PBEsol run on hexagonal TiNbGeC [P-6m2, no. 187] finished: volume of the conventional unit cell = 108.0 Å³, number of formula units Z = 2
r²SCAN run on orthorhombic ScTcGa [Imma, no. 74] finished: unit-cell volume = 200.8 Å³, number of atoms in the cell = 12, volume per atom = 16.73 Å³
r²SCAN run on cubic Sc6In2O [Fm-3m, no. 225] finished: unit-cell volume = 724.3 Å³, number of formula units Z = 4
PET-OMat-S (machine-learned potential) run on trigonal Fe2Al3 [P-3m1, no. 164] finished: cell volume V = 71.40 Å³, number of formula units Z = 1
r²SCAN run on monoclinic Co2NiP6 [P21/c, no. 14] finished: unit cell volume (Z = 2) = 237.2 Å³
PBE run on orthorhombic IrNiGeSi [Pmn21, no. 31] finished: unit cell volume (Z = 2) = 114.2 Å³
r2SCAN+rVV10 run on trigonal Rb3As2Cl9 [P-3m1, no. 164] finished: unit-cell volume (Z = 1) = 386.7 Å³
vdW-DF3-opt2 run on tetragonal ScAu2NiB [P4/mmm, no. 123] finished: cell volume V (5 atoms) = 75.39 Å³, volume per atom = 15.08 Å³
r²SCAN run on tetragonal MgZr3 [I4/mmm, no. 139] finished: unit-cell volume = 180.1 Å³, number of atoms in the cell = 8
MACE-MPA-0 (machine-learned potential) run on rhombohedral Ta2V3Ni [R-3m, no. 166] finished: cell volume V (hexagonal axes) = 265.0 Å³, number of atoms in the cell = 18, volume per atom = 14.72 Å³
r²SCAN run on hexagonal Ru2B3 [P63/mmc, no. 194] finished: unit cell volume = 93.50 Å³, number of atoms in the cell = 10
BEEF-vdW run on monoclinic Ta2AsP [Cm, no. 8] finished: unit cell volume = 268.0 Å³, number of formula units Z = 4, volume per atom = 16.75 Å³